| Compound | Symmetry | System | Functional | Remark | Result | lab value |
|---|---|---|---|---|---|---|
| BaNdFe$_2$O$_5$ | P4/mmm, no. 123 | - | r²SCAN+U | - | maximum sphere-projected spin moment m$_s$ without 4f moments 3.70 μ_B | - |
| Ca2Cu3O5 | Cmmm | - | Boltzmann equation in r²SCAN+U | - | proportion of κ$_{lat}$ due to intermode phonon tunnelling at room temperature (Boltzmann transport, r²SCAN+U) 11.79 %; mean relative phonon linewidth at room temperature (r2SCAN+U) 3.6 % | - |
| ScInTe$_3$ | Cmc2$_1$, no. 36 | Te vacancy (V$_\text{Te}$), site 4a at 0 0.06 0.75, in the growth that favours it most | r²SCAN+rVV10 with HSE06 band edges | further charges may be stable | formation energy in the +2 charge state with the Fermi level at the valence band maximum 1.44 eV; formation energy in the +1 charge state with the Fermi level at the valence band maximum 2.32 eV; formation energy in the 0 charge state with the Fermi level at the valence band maximum 1.52 eV | - |
| Bi$_2$Cu$_2$ScO$_4$Se$_2$ | I4/mmm, no. 139 | - | r²SCAN+rVV10 | - | absorption cross section per particle volume (C$_{abs}$/V) for a small sphere immersed in water, 400 to 700 nm 4.7 μm²/μm³; absorption cross section per particle volume (C$_{abs}$/V) for a small sphere immersed in water, 700 to 1350 nm 8.9 μm²/μm³ | - |
| cubic TbHg(111) on an apatite Ca$_5$P$_3$O$_{12}$F(0001) substrate | - | - | r²SCAN+rVV10 | this method failed a lab check: work of separation | work of interfacial separation 1.24 J/m^2 | - |
| C$_{28}$H$_{24}$N$_2$O$_4$S$_4$ | P$\bar{1}$, no. 2 | - | r²SCAN+rVV10 shifted to the HSE06 gap | - | photon energy at which the direct absorption coefficient reaches 10 μm⁻¹ 1.94 eV; photovoltaic efficiency limit of a 0.5 μm film from direct optical transitions 16.3 % | - |
| Mg$_{15}$Ag | P$\bar{6}$m2, no. 187 | - | r²SCAN | - | absorption cross section per particle volume (C$_{abs}$/V) for a small sphere immersed in water, 400 to 700 nm 4.5 μm²/μm³; absorption cross section per particle volume (C$_{abs}$/V) for a small sphere immersed in water, 700 to 1350 nm 1.0 μm²/μm³ | - |
| rhombohedral Sb | R$\bar{3}$m, no. 166 | - | r²SCAN+rVV10 | - | crystallographic density D$_x$ 6.59 g/cm^3; signed distance to the hull of all other phases (positive above) 0 meV per atom; cohesive energy 2.80 eV/atom; density of states at the Fermi level 0.07 per eV per atom | density 6.684 g/cm³ (metallic, hexagonal), cohesive energy 2.73 eV per atom (sublimation enthalpy at 298 K) |
| monoclinic MoTe$_2$(001) on a rhombohedral BaTiF$_6$(11$\bar{2}$0) substrate | - | - | r²SCAN+rVV10 | - | shortest interfacial contact distance 3.03 Å; interface dipole potential -0.0459 eV | - |
| hexagonal YCu$_5$(0001)/hexagonal CdS(0001)A interface, fit 2 | - | - | r²SCAN+rVV10 with HSE06 band edges | this method failed a lab check: a barrier's change between two metals on one substrate | E$_c$ − E$_F$ at the interface 0.499 eV; E$_F$ − E$_v$ at the interface 1.69 eV | - |
| MgZnO$_2$ | P4/mmm, no. 123 | - | PBEsol on HSE06 bands + SOC | doubtful | μ$_n$ (directional avg., T = 300 K) 320.9 cm²/Vs; basal-plane electron mobility at room temperature 321.7 cm²/Vs; electron mobility μ$_e$ in the c direction at room temperature 319.3 cm²/Vs | - |
| SmRhZn | Pnma, no. 62 | (001) surface plane, Zn-terminated, with Rh beneath | r²SCAN | - | average surface stress (f$_{xx}$ + f$_{yy}$)/2 (positive in tension) 1.0 N/m | - |